- Al<sub>2</sub>SrH<sub>2</sub> (P-3m1): DFT (PBEsol) unit-cell volume (5 atoms) 80.05 Å³
- W<sub>8</sub>Ta<sub>2</sub>Zr (C2/m): DFT (r2SCAN) unit-cell volume 366.1 Å³, number of formula units Z 2